DFT results

formula  symmetry  functional  result
thallium magnesium vanadium chloride TlMgVCl6  #15  r2SCAN+U+rVV10  volume of the unit cell 966.6 Å³; number of atoms in the cell 36
Mo5O14Cl2  #8  r2SCAN  unit cell volume (84 atoms) 1301 Å³
Ca2MgBi2  Cmc21  r2SCAN+rVV10  cell volume V (20 atoms) 620.0 Å³
BS  #164  r2SCAN+rVV10  cell volume V (Z = 2) 55.49 Å³